Calculated properties

Mn2GeS4 (space group #62) by r2SCAN -> conventional cell volume (28 atoms) 566.7 Å³
Ti2TaMoCu2 (space group P4mm) by vdW-DF3-opt1 -> conventional cell volume 87.93 Å³, number of atoms in the cell 6, volume per atom 14.65 Å³
rock-salt indium phosphide by r2SCAN -> conventional cell volume (8 atoms) 165.8 Å³, volume per atom 20.73 Å³
K3TbGe3O8(OH)2 (space group #62) by r2SCAN -> conventional cell volume (Z = 4) 1129 Å³
Ti6Ga2C (space group #225) by HSE06 (remark: doubtful) -> conventional cell volume (Z = 4) 542.4 Å³, volume per atom 15.07 Å³
SrCd2N2 (space group #164) by PBEsol (remark: doubtful: it relaxed to a cell whose proportions differ from the given one's by over 8%) -> conventional cell volume 80.63 Å³, number of atoms in the cell 5
Ca3Al2TiSi3O13F2 (space group #9) by r2SCAN -> conventional cell volume (Z = 4) 1061 Å³
double perovskite Sr2ZnMoO6 (space group #87) by r2SCAN -> conventional cell volume 248.2 Å³, number of atoms in the cell 20, volume per atom 12.41 Å³
In5PAs3Sb (space group Imm2) by PET-MAD-S 1.6+D3(BJ) (machine-learned potential) -> conventional cell volume 572.6 Å³, number of formula units Z 2
ZrVTc2 (space group #225) by r2SCAN -> conventional cell volume (16 atoms) 247.8 Å³
glaserite-type Tl2MoO4 (space group P-3m1) by r2SCAN -> conventional cell volume 276.6 Å³, number of atoms in the cell 14
CdAlAsSe (space group #160) by r2SCAN -> conventional cell volume (hexagonal axes, Z = 3) 304.1 Å³, volume per atom 25.34 Å³
CaHN (space group #62) by r2SCAN+D4 -> conventional cell volume 134.1 Å³, number of atoms in the cell 12
InVO4 (indium vanadate) (space group #2) by r2SCAN+rVV10 -> conventional cell volume (Z = 6) 519.1 Å³
W2GeSi3 (space group #99) by r2SCAN+SOC -> conventional cell volume 82.88 Å³, number of formula units Z 1
Cd4Pt2InAl (space group #187) by r2SCAN+SOC -> conventional cell volume 155.0 Å³, number of formula units Z 1, volume per atom 19.38 Å³
RuCo4Al5 (space group #123) by MACE-MPA-0 (machine-learned potential) -> conventional cell volume 120.3 Å³, number of atoms in the cell 10
Bi4P (space group I4/mmm) by PET-OMAD-S (machine-learned potential) (remark: doubtful: it relaxed to a cell whose proportions differ from the given one's by over 8%) -> conventional cell volume (Z = 2) 268.1 Å³
MgSn3Te4 (space group Pm-3m) by r2SCAN+rVV10 -> conventional cell volume 243.1 Å³, number of atoms in the cell 8
La3Pb7 (space group Cmmm) by PBEsol -> conventional cell volume 590.3 Å³, number of formula units Z 2, volume per atom 29.51 Å³
AlN (aluminum nitride) by PBEsol -> conventional cell volume (Z = 2) 42.11 Å³
CaCu2O4 (space group #88) by r2SCAN -> conventional cell volume 305.8 Å³, number of atoms in the cell 28, volume per atom 10.92 Å³
InGaZnO4 (IGZO) (space group #160) by r2SCAN -> conventional cell volume (hexagonal axes) 244.5 Å³, number of formula units Z 3
ZnHfO3 (space group #62) by MACE-MPA-0 (machine-learned potential) -> conventional cell volume 231.3 Å³, number of atoms in the cell 20, volume per atom 11.57 Å³